tetragonal FePt<sub>2</sub>Zn in #123, -1.2% (001) biaxial strain
functional: PBEsol
lattice strain Δd/d<sub>0</sub> of the (001) planes: 1.535 %